Calculated properties

crystal & symmetry & case & functional & remark & γ$_{el}$ [mJ/(mol K²)] \\
\hline
Ir$_3$Ru$_3$W$_2$ & Amm2 & - & PBEsol+DMFT & - & 10.096 \\
Co$_2$GeIr$_2$Si & P4/nmm & (2,2) superlattice & PBEsol+DMFT & - & 26.172 \\
YMnC2 & P63/mmc & - & PBEsol+DMFT & - & 42.28 \\
Au$_4$Nb & I4/m & under uniaxial strain of -2.4% in the [001] direction & PBEsol+DMFT & - & 17.095 \\
L12 titanium trialuminide (TiAl3) & - & - & PBEsol+DMFT & - & 5.832 \\
CrP & - & (100) film, about 9 Å thick, with Mo for the outermost Cr & PBEsol+DMFT & - & 6.018 \\
Se$_4$V$_2$Zn & C2/m & +1.5% equibiaxial strain in (001) & PBEsol+DMFT & - & 26.747 \\
C$_{14}$H$_{16}$Cu$_2$N$_8$S$_4$ & P$\bar{1}$ & at 2 GPa & PBEsol+DMFT & doubtful: the differences between the cells may be largely numerical noise or rounding & 24.24 \\
AgCuTi & I4mm & same cell size and shape as ZrAgCu & PBEsol+DMFT & - & 13.788 \\
TaCo & P4/nmm & - & PBEsol+DMFT & - & 19.018 \\
(10$\bar{1}$0)-oriented NiScTi surface & P$\bar{6}$2m & 3.6 Å thick layer & PBEsol+DMFT & - & 21.351 \\
CGaNi$_3$ & R$\bar{3}$m & - & PBEsol+DMFT & - & 5.710 \\